With r2SCAN+U, we obtain for F12Na5V3 in P-62m, no. 189 an average Na Bader charge of 0.91 e, an average V Bader charge of 1.78 e and an average F Bader charge of -0.82 e. Calculations on Ce3Cs3Se8Sn in R-3m, no. 166 with r2SCAN+rVV10 yield an electric field gradient V_zz at Cs of -12.6 ×10²¹ V/m², an EFG asymmetry (Cs) of 0.41, a Cs NQCC (absolute value) of 1.04 MHz, a highest nuclear quadrupole resonance frequency of cesium of 0.220 MHz, an electric field gradient V_zz at Sn of -1.12 ×10²¹ V/m² and an EFG asymmetry (Sn) of 0.00. Calculations on F3H9N3V in P21/c, no. 14 with r2SCAN+U+rVV10 yield a valence band edge splitting ΔE_v between spin channels of 2.57 eV and a fully spin-polarised energy range at the bottom of the conduction band of 1.22 eV. Calculations on Br6K3Sc in C2/c, no. 15 with derived from HSE06, and from the study of self-trapping (r2SCAN+rVV10, with the carrier's self-interaction removed), with any spin-orbit correction yield a theoretical conduction band minimum relative to the small hole polaron level, with any spin-orbit correction to E_g of 2.39 eV.